Computed values

Task: estimate the DFT-r2SCAN result for Ra$_{2}$Mg(BO$_{3}$)$_{2}$ (R$\bar{3}$m).
Answer: volume of the unit cell (hexagonal axes) 436.3 Å³ and number of formula units Z 3